| formula | symmetry | functional | remark | ratio of bulk to shear moduli (K/G) | P-wave velocity V$_P$ [km s⁻¹] | shear-wave speed c$_s$ [km s⁻¹] | average speed of sound [km s⁻¹] | T$_D$ [K] | minimal lattice thermal conductivity (k$_{min}$) [W/mK] |
|---|---|---|---|---|---|---|---|---|---|
| AlScSr$_2$O$_5$ | Ima2 | r2SCAN | - | 1.74 | 6.98 | 3.98 | 4.43 | 550 | 1.5 |
| elpasolite LaNaCs$_2$Cl$_6$ | Fm$\bar{3}$m | r2SCAN+rVV10 | - | 1.91 | 3.42 | 1.90 | 2.11 | 197 | 0.40 |
| SnHfFe$_2$ | Fm$\bar{3}$m | r2SCAN | - | 1.71 | 4.63 | 2.65 | 2.95 | 351 | 0.88 |
| Al$_3$Pt$_4$MgSr$_2$ | P$\bar{4}$m2 | r2SCAN | metallic, and in good metals electrons carry most of the heat | 4.11 | 3.83 | 1.64 | 1.85 | 203 | 0.53 |
| Nb$_5$ZrC$_5$ | C2/m | r2SCAN | metallic, and in good metals electrons carry most of the heat | 1.57 | 8.01 | 4.71 | 5.22 | 670 | 1.8 |
| CaSrN | P2$_1$/m | r2SCAN+rVV10 | metallic, and in good metals electrons carry most of the heat | 2.70 | 3.99 | 1.99 | 2.23 | 222 | 0.50 |
| AuCu$_5$ | Cmmm | r2SCAN | metallic, and in good metals electrons carry most of the heat | 3.20 | 4.48 | 2.10 | 2.37 | 304 | 0.90 |
| GaCuHf | P6$_3$/mmc | r2SCAN | metallic, and in good metals electrons carry most of the heat | 1.76 | 4.79 | 2.72 | 3.02 | 358 | 0.90 |
| Ag5Au | Cmmm | r2SCAN | metallic, and in good metals electrons carry most of the heat | 3.76 | 3.57 | 1.58 | 1.78 | 205 | 0.56 |
| Sn$_3$PdSr$_3$Ge$_2$ | P$\bar{6}$2m | r2SCAN | metallic, and in good metals electrons carry most of the heat | 2.66 | 3.60 | 1.80 | 2.02 | 203 | 0.45 |
| AuCa$_6$Sr$_2$ | Fm$\bar{3}$m | r2SCAN | metallic, and in good metals electrons carry most of the heat | 2.33 | 3.23 | 1.69 | 1.89 | 161 | 0.30 |
| SbSe2 | C2/m | r2SCAN+rVV10 | - | 2.15 | 2.89 | 1.55 | 1.73 | 171 | 0.37 |
| Ga$_2$ZnY$_2$ | C2/m | r2SCAN | metallic, and in good metals electrons carry most of the heat | 1.38 | 5.05 | 3.07 | 3.39 | 364 | 0.81 |
| Ti5Ir6Cu | Immm | r2SCAN | metallic, and in good metals electrons carry most of the heat | 2.48 | 5.17 | 2.65 | 2.97 | 362 | 0.98 |
| TiGe$_2$ | P6$_2$22 | r2SCAN | metallic, and in good metals electrons carry most of the heat | 1.27 | 6.15 | 3.81 | 4.20 | 499 | 1.2 |
| Ba4Ta2O9 | P-3c1 | r2SCAN | - | 3.15 | 4.20 | 1.98 | 2.23 | 257 | 0.68 |